VMoAs2 (P-3m1); DFT-PBEsol; unit-cell volume (Z = 1) 60.62 Å³
Ba$_3$SrGa$_4$Si$_4$ (P$\bar{6}$m2); DFT (LDA); conventional cell volume 294.4 Å³; number of formula units Z 1